Computed values

Ti4InN2S in P-6m2, -2.4% isotropic strain within the (11-20) plane; PET-OMat-S (machine-learned potential); strain-induced change in total energy: 15.69 meV atom⁻¹; mean in-plane stress (negative in compression): -8.018 GPa
Sn3Ge7Si2 in Cm, -1% isotropic strain within the (010) plane; GFN1-xTB (tight binding); strain-induced change in total energy: 1.760 meV atom⁻¹; mean in-plane stress (negative in compression): -0.985 GPa
In3Al2P4Sb in R3m, +1.5% biaxial strain in the (0001) plane; r2SCAN; strain-induced change in total energy: 4.889 meV atom⁻¹; mean in-plane stress (negative in compression): 2.030 GPa
InGa2AlP4 in P-4m2, (001)-plane biaxial strain: +1%, cell clamped out of plane; SevenNet-0 (machine-learned potential); strain-induced change in total energy: 2.185 meV atom⁻¹; mean in-plane stress (negative in compression): 1.557 GPa